ZrMoNiSi3 [Amm2] was studied in MACE-MPA-0 (machine-learned potential), where its cell volume V (Z = 2) equals 179.1 Å³. TiTl₂F₆ [P3̄m1] was studied in GGA-PBEsol, where its cell volume V equals 143.0 Å³ and its number of formula units Z equals 1. Pd [Cmcm] was studied in GGA-PBEsol, where its cell volume V equals 116.6 Å³, its number of atoms in the cell equals 8 and its volume per atom equals 14.58 Å³. Within PBE+D3(BJ), high quartz (SiO₂) is found to have a cell volume V (9 atoms) of 124.6 Å³. Within RPBE, CrB-type NbB is found to have a cell volume V of 92.85 Å³ and a number of atoms in the cell of 8. Within HSE06 hybrid DFT, NiTiGe [P6̄m2] is found to have a cell volume V (Z = 1) of 40.66 Å³. Al₄PAs₃ [P4̄m2] was studied in PET-OMat-S (machine-learned potential), where its cell volume V equals 182.7 Å³ and its number of formula units Z equals 1. Within SevenNet-l3i5 (machine-learned potential), BaTeF₆ [C2/m] is found to have a cell volume V (Z = 2) of 419.9 Å³. Within GFN1-xTB (tight binding), In₃PAs₂ [P6₃mc] is found to have a cell volume V (12 atoms) of 330.3 Å³. Within vdW-DF-cx, TiZrGe₂ [R3̄m] is found to have a cell volume V (hexagonal axes, 12 atoms) of 224.4 Å³ and a volume per atom of 18.70 Å³. Within r2SCAN meta-GGA, Ni₄YB [P6/mmm] is found to have a cell volume V (12 atoms) of 145.8 Å³. Within PET-OMat-S+D3(BJ) (machine-learned potential), skippenite (Bi₂Se₂Te) [R3̄m] is found to have a cell volume V (hexagonal axes, Z = 3) of 451.9 Å³ and a volume per atom of 30.13 Å³.